Calculated properties

At the r2SCAN meta-GGA level, orthorhombic IrPdSi2 [No. 26] shows an absorption cross section per unit volume of a small sphere in water from 400 to 700 nm of 9.7 μm²/μm³ and an absorption cross section per unit volume of a small sphere in water from 700 to 1350 nm of 5.3 μm²/μm³.
According to r2SCAN meta-GGA, orthorhombic PdPtCu2 [No. 65] has an absorption cross section per unit volume of a small sphere in water from 400 to 700 nm of 19 μm²/μm³ and an absorption cross section per unit volume of a small sphere in water from 700 to 1350 nm of 4.2 μm²/μm³.
According to r2SCAN meta-GGA, cubic MnRhZnGa [No. 216] has an absorption cross section per unit volume of a small sphere in water from 400 to 700 nm of 20 μm²/μm³ and an absorption cross section per unit volume of a small sphere in water from 700 to 1350 nm of 9.8 μm²/μm³.
According to r2SCAN meta-GGA, orthorhombic Sr2Ag4In5 [No. 69] has an absorption cross section per unit volume of a small sphere in water from 400 to 700 nm of 20 μm²/μm³ and an absorption cross section per unit volume of a small sphere in water from 700 to 1350 nm of 4.4 μm²/μm³.
At the r2SCAN meta-GGA level, rhombohedral BaRhPt2Ga4 [No. 166] shows an absorption cross section per unit volume of a small sphere in water from 400 to 700 nm of 22 μm²/μm³ and an absorption cross section per unit volume of a small sphere in water from 700 to 1350 nm of 5.6 μm²/μm³.
At the r2SCAN meta-GGA level, trigonal PbMgOsO6 [No. 149] shows an absorption cross section per unit volume of a small sphere in water from 400 to 700 nm of 17 μm²/μm³ and an absorption cross section per unit volume of a small sphere in water from 700 to 1350 nm of 7.6 μm²/μm³.
According to r2SCAN meta-GGA, orthorhombic LaPt3Al2 [No. 63] has an absorption cross section per unit volume of a small sphere in water from 400 to 700 nm of 17 μm²/μm³ and an absorption cross section per unit volume of a small sphere in water from 700 to 1350 nm of 5.1 μm²/μm³.
At the r2SCAN meta-GGA level, hexagonal Ti4C3P [No. 194] shows an absorption cross section per unit volume of a small sphere in water from 400 to 700 nm of 13 μm²/μm³ and an absorption cross section per unit volume of a small sphere in water from 700 to 1350 nm of 5.0 μm²/μm³.
According to r2SCAN meta-GGA, SrPt6Ga12 [R-3m] has an absorption cross section per unit volume of a small sphere in water from 400 to 700 nm of 11 μm²/μm³ and an absorption cross section per unit volume of a small sphere in water from 700 to 1350 nm of 3.3 μm²/μm³.
At the r²SCAN+rVV10 level, monoclinic Sb5Se5S2 [No. 12] shows an absorption cross section per unit volume of a small sphere in water from 400 to 700 nm of 9.6 μm²/μm³ and an absorption cross section per unit volume of a small sphere in water from 700 to 1350 nm of 3.1 μm²/μm³.
According to r2SCAN meta-GGA, tetragonal Sr2Pd3Sn4Ge [No. 115] has an absorption cross section per unit volume of a small sphere in water from 400 to 700 nm of 24 μm²/μm³ and an absorption cross section per unit volume of a small sphere in water from 700 to 1350 nm of 5.1 μm²/μm³.
At the r2SCAN meta-GGA level, W3B2 [P4/mbm] shows an absorption cross section per unit volume of a small sphere in water from 400 to 700 nm of 15 μm²/μm³ and an absorption cross section per unit volume of a small sphere in water from 700 to 1350 nm of 3.1 μm²/μm³.
According to r²SCAN+rVV10, Cs3In2Cl7 [I4/mmm] has an absorption cross section per unit volume of a small sphere in water from 400 to 700 nm of 0.42 μm²/μm³ and an absorption cross section per unit volume of a small sphere in water from 700 to 1350 nm of 26 μm²/μm³.
According to r2SCAN meta-GGA, YPdPtIn [P-6m2] has an absorption cross section per unit volume of a small sphere in water from 400 to 700 nm of 25 μm²/μm³ and an absorption cross section per unit volume of a small sphere in water from 700 to 1350 nm of 5.6 μm²/μm³.
At the r2SCAN meta-GGA level, BaIr2P2 [C2/c] shows an absorption cross section per unit volume of a small sphere in water from 400 to 700 nm of 16 μm²/μm³ and an absorption cross section per unit volume of a small sphere in water from 700 to 1350 nm of 5.1 μm²/μm³.
According to r2SCAN meta-GGA, ZrIr3B2 [P6/mmm] has an absorption cross section per unit volume of a small sphere in water from 400 to 700 nm of 12 μm²/μm³ and an absorption cross section per unit volume of a small sphere in water from 700 to 1350 nm of 3.9 μm²/μm³.
At the r2SCAN meta-GGA level, Y6AsSe5 [C2/m] shows an absorption cross section per unit volume of a small sphere in water from 400 to 700 nm of 39 μm²/μm³ and an absorption cross section per unit volume of a small sphere in water from 700 to 1350 nm of 8.8 μm²/μm³.
At the r2SCAN meta-GGA level, Zr5NiPb3 [P63/mcm] shows an absorption cross section per unit volume of a small sphere in water from 400 to 700 nm of 13 μm²/μm³ and an absorption cross section per unit volume of a small sphere in water from 700 to 1350 nm of 6.0 μm²/μm³.
According to r²SCAN+rVV10, tetragonal Sr4AlBi4 [No. 137] has an absorption cross section per unit volume of a small sphere in water from 400 to 700 nm of 9.2 μm²/μm³ and an absorption cross section per unit volume of a small sphere in water from 700 to 1350 nm of 5.4 μm²/μm³.
According to r2SCAN meta-GGA, tetragonal Mn2Co2RhIrAl2 [No. 115] has an absorption cross section per unit volume of a small sphere in water from 400 to 700 nm of 9.4 μm²/μm³ and an absorption cross section per unit volume of a small sphere in water from 700 to 1350 nm of 5.0 μm²/μm³.
At the r2SCAN meta-GGA level, tetragonal Zr4CuGe [No. 97] shows an absorption cross section per unit volume of a small sphere in water from 400 to 700 nm of 18 μm²/μm³ and an absorption cross section per unit volume of a small sphere in water from 700 to 1350 nm of 5.4 μm²/μm³.
At the r2SCAN meta-GGA level, NiPd2Ga8 [C2/m] shows an absorption cross section per unit volume of a small sphere in water from 400 to 700 nm of 12 μm²/μm³ and an absorption cross section per unit volume of a small sphere in water from 700 to 1350 nm of 3.2 μm²/μm³.
At the r2SCAN meta-GGA level, ScZr2Cu [Immm] shows an absorption cross section per unit volume of a small sphere in water from 400 to 700 nm of 16 μm²/μm³ and an absorption cross section per unit volume of a small sphere in water from 700 to 1350 nm of 4.6 μm²/μm³.
According to r2SCAN meta-GGA, Ca2Pd2Ge3 [Cmcm] has an absorption cross section per unit volume of a small sphere in water from 400 to 700 nm of 15 μm²/μm³ and an absorption cross section per unit volume of a small sphere in water from 700 to 1350 nm of 6.8 μm²/μm³.